Computed values

Task: estimate the rVV10 result for β-diarsenic tritelluride (R-3m, rhombohedral).
Answer: unit cell volume (hexagonal axes) 442.8 Å³, number of formula units Z 3 and volume per atom 29.52 Å³

Q: What does r2SCAN+rVV10 give for LiAt·H2O (Pmma)?
A: The unit cell volume is 162.7 Å³, the number of atoms in the cell is 10 and the volume per atom is 16.27 Å³.

Q: What does r2SCAN+rVV10 give for Y6SnGe2Se3 (C2/m)?
A: The unit cell volume is 613.2 Å³, the number of formula units Z is 2 and the volume per atom is 25.55 Å³.

Task: estimate the DFT (PBE) result for Th3CN2 (P-3m1, trigonal).
Answer: unit cell volume (6 atoms) 108.2 Å³

Q: What does DFT (PBE) give for Na2CO3 (C2/m)?
A: The unit cell volume (Z = 4) is 287.3 Å³ and the volume per atom is 11.97 Å³.

Task: estimate the optB88-vdW result for Cd2HgS3 (Imm2, orthorhombic).
Answer: unit cell volume 315.1 Å³ and number of formula units Z 2

Q: What does PET-OMat-S+D3(BJ) (machine-learned potential) give for Mg2HgCdSe4 (P3m1)?
A: The unit cell volume is 219.6 Å³, the number of atoms in the cell is 8 and the volume per atom is 27.45 Å³.

Task: estimate the r2SCAN+SOC result for GaAl4P2As3 (R3m, rhombohedral).
Answer: unit cell volume (hexagonal axes, 30 atoms) 656.6 Å³

Task: estimate the DFT (r2SCAN) result for Ta3CN2 (Cm, monoclinic).
Answer: unit cell volume 131.7 Å³ and number of atoms in the cell 12

Q: What does DFT (PBEsol) give for Cd4ZnS3Se2 (Imm2, orthorhombic)?
A: The unit cell volume is 495.9 Å³, the number of formula units Z is 2 and the volume per atom is 24.79 Å³.

Task: estimate the DFT (PBEsol) result for HfSc5Au8 (Cmmm, orthorhombic).
Answer: unit cell volume 526.6 Å³, number of atoms in the cell 28 and volume per atom 18.81 Å³

Q: What does DFT (PBEsol) give for Ca2NH (dicalcium nitride hydride) (P-3m1, trigonal)?
A: The unit cell volume (Z = 1) is 63.18 Å³.